{"compound": "monoclinic S7 Se1 Sn3 Ti1", "space_group": "Pm", "system": "2D sheet, layer number N = 1", "method": "HSE06+D3", "surface ionization energy [eV]": 6.7}
{"compound": "wurtzite GaP", "space_group": "P63mc", "system": "(10-10) surface, ending in GaP over GaP, from the bulk band edges", "method": "r²SCAN", "surface ionization energy [eV]": 5.4, "measured": "GaP (F-43m): surface ionisation energy = 5.86 eV"}
{"compound": "monoclinic SrCrF6 (strontium chromium fluoride)", "space_group": "C2/m", "system": "(010) face, terminated by 2 F, with SrCrF2 beneath, from the bulk band edges", "method": "HSE06", "surface ionization energy [eV]": 9.7}
{"compound": "BaSi2O5", "space_group": "Pnma", "system": "(110) surface, ending in O over O and SiO, from the bulk band edges", "method": "HSE06", "surface ionization energy [eV]": 8.5}
{"compound": "rhombohedral Li3SrMnN3 (lithium strontium manganese nitride)", "space_group": "R-3", "system": "(10-11) face, Li-terminated, with N beneath, from the bulk band edges", "method": "HSE06", "surface ionization energy [eV]": 2.7}
{"compound": "hexagonal BaAgP (barium silver phosphide)", "space_group": "P6_3/mmc", "system": "(0001) face, terminated by half a layer of Ba, with AgP beneath, from the bulk band edges", "method": "HSE06", "remark": "The ionisation energy lies outside the usual range, so it may be wrong", "surface ionization energy [eV]": 1.1}
{"compound": "tetragonal AgCu2TaSe4 (silver copper tantalum selenide)", "space_group": "P-42m", "system": "(101) face, terminated by half a layer of AgCuSe2, with Se beneath, from the bulk band edges", "method": "HSE06", "surface ionization energy [eV]": 5.7}
{"compound": "marcasite-type FeP2", "system": "(110) face, P-terminated, with P and 2 Fe beneath, from the bulk band edges", "method": "r²SCAN", "surface ionization energy [eV]": 5.6}
{"compound": "tetragonal HgTlCl (mercury thallium chloride)", "space_group": "P4/nmm", "system": "(100) face, 4.4 Å thin film", "method": "PBEsol", "surface ionization energy [eV]": 5.7}
{"compound": "ilmenite-type ZnGeO3", "space_group": "R-3", "system": "(0001) surface", "method": "r²SCAN", "surface ionization energy [eV]": 6.7}
{"compound": "tetragonal HgIn2Se4 (mercury indium selenide)", "space_group": "P-42m", "system": "(001) face", "method": "r²SCAN+rVV10", "surface ionization energy [eV]": 5.5}
{"compound": "orthorhombic Cu2 Mg1 S2 Se2 Si1", "space_group": "Fmm2", "system": "(112) face, Cu2SeS-terminated, with MgSiSeS beneath, from the bulk band edges", "method": "HSE06", "surface ionization energy [eV]": 6.1}
{"compound": "hexagonal BaPdO3 (barium palladium oxide)", "space_group": "P6_3mc", "system": "(10-10) face, 4.9 Å thin film", "method": "HSE06", "surface ionization energy [eV]": 4.6}
{"compound": "cubic Cs2TaCl6 (cesium tantalum chloride)", "space_group": "Fm-3m", "system": "(111) face, Cs-terminated, with 3 Cl beneath, from the bulk band edges", "method": "r²SCAN+rVV10", "surface ionization energy [eV]": 3.9}
{"compound": "hexagonal CsY2TlSe4 (cesium yttrium thallium selenide)", "space_group": "P-6m2", "system": "(11-20) face, 8.3 Å thin film", "method": "optPBE-vdW", "surface ionization energy [eV]": 4.7}
{"compound": "monoclinic Al3 Ge1 Mg1 N5", "space_group": "P2_1", "system": "(10-2) face", "method": "r²SCAN", "surface ionization energy [eV]": 5.1}